Computed values

Th₂MgRuTl (P2₁/m) was studied in r²SCAN, where its states at the Fermi level per eV per atom of its element (Th 6d) equals 0.72, its states at the Fermi level per eV per atom of its element (Th 5f) equals 0.19, its states at the Fermi level per eV per atom of its element (Ru 4d) equals 0.25, its states at the Fermi level per eV per atom of its element (Tl 6s) equals 0.023 and its states at the Fermi level per eV per atom of its element (Tl 6p) equals 0.42.

CrOs₂Rh₂ (R-3m) was studied in r²SCAN, where its volume equals 13.8 Å³/atom.

Sc2Se3 (C2/c) was studied in HSE, where its computed smallest direct gap equals 1.617 eV. In experiments on Sc2Se3 (Fddd), the band gap is 2.13 eV.

Zr4CuC2 (Cmcm) was studied in r²SCAN, where its volume equals 16.1 Å³/atom.